{"compound": "YMgScZrO6", "space_group": "R3", "method": "r2SCAN meta-GGA", "heat of formation [eV/atom]": -3.58}
{"compound": "Pb2NpO5", "space_group": "Immm", "method": "r²SCAN+U", "energy above the convex hull [meV atom⁻¹]": 6, "volumetric mass density [g/cc]": 9.26}
{"compound": "CaAl2Ge2O8", "space_group": "P-3", "method": "r2SCAN meta-GGA", "volumetric mass density [g/cc]": 3.431, "mean nearest-neighbor separation [angstrom]": 1.783, "length of lattice vector a [angstrom]": 5.233, "cell parameter along the c axis [angstrom]": 7.495, "average of the 6 shortest interatomic distances from the Ca site [angstrom]": 2.413}
{"compound": "CuSnSbSe3", "space_group": "P2_1/m", "system": "electron carriers", "method": "HSE06 + spin-orbit coupling", "peak relaxation-time-normalized power factor at 300 K [×10¹⁰ W/(m K² s)]": 23, "peak relaxation-time-normalized power factor at 600 K [×10¹⁰ W/(m K² s)]": 55, "peak relaxation-time-normalized power factor at 900 K [×10¹⁰ W/(m K² s)]": 83}
{"compound": "(110)-oriented Ti3Mo2Al surface", "space_group": "P4/mmm", "system": "9.1 Å thick film", "method": "SCAN+rVV10", "vacuum work function [eV]": 4.67}
{"compound": "C22H26F4I2N4O2", "space_group": "P-1", "method": "r²SCAN+rVV10", "average C Bader charge [e]": 0.38, "average H Bader charge [e]": 0.07, "average O Bader charge [e]": -1.26, "average N Bader charge [e]": -1.31, "average I Bader charge [e]": 0.17, "average F Bader charge [e]": -0.68}
{"compound": "wurtzite zinc selenide", "space_group": "P6_3mc", "method": "r2SCAN meta-GGA", "electron Fröhlich parameter αe": 0.384, "conduction-band polaron binding energy [meV]": 12, "polaron mass for electrons [mₑ]": 0.14, "hole Fröhlich coupling constant": 0.901, "polaron binding energy Ep (holes) [meV]": 28, "hole-polaron mass m_pol [mₑ]": 1.0}
{"compound": "rutile tin dioxide", "system": "V_O-N_O complex", "method": "HSE06 hybrid DFT", "remark": "N_O–v_O(+6) may not be converged; the host may rearrange around N_O–v_O(+6)", "metastable transition level ε(6+/5+) measured from the VBM [eV]": 0.37, "metastable transition level ε(6+/5+) measured down from the CBM [eV]": 2.47}
{"compound": "Sr3Ir4Ge4", "space_group": "I-43m", "method": "r2SCAN meta-GGA", "Sr 4d PDOS at EF (states/eV/Sr atom)": 0.47, "Ir 5d PDOS at EF (states/eV/Ir atom)": 0.67, "Ge 4s PDOS at EF (states/eV/Ge atom)": 0.068, "Ge 4p PDOS at EF (states/eV/Ge atom)": 0.42}
{"compound": "titanium tritelluride (TiTe3)", "space_group": "P4/mmm", "system": "-2% (110) biaxial strain", "method": "PBEsol+DMFT", "maximum long-time d-shell magnetic moment in the paramagnetic phase [Bohr magnetons]": 1.989, "maximum equal-time d-shell moment [Bohr magnetons]": 2.265}
{"compound": "AgGaGeO4", "space_group": "I-4", "system": "(100) surface, ending in O over O and AgGaGe", "method": "r2SCAN meta-GGA", "displacement of surface oxygen atoms away from the middle of the slab [angstrom]": -0.08}
{"compound": "Pt2In3", "space_group": "P-3m1", "system": "uniaxial strain ε = -2% along [11-20]", "method": "DFT (PBEsol)", "DOS within ~0.2 eV of EF [states/eV per atom]": 0.243, "tension-positive uniaxial stress [GPa]": -1.882}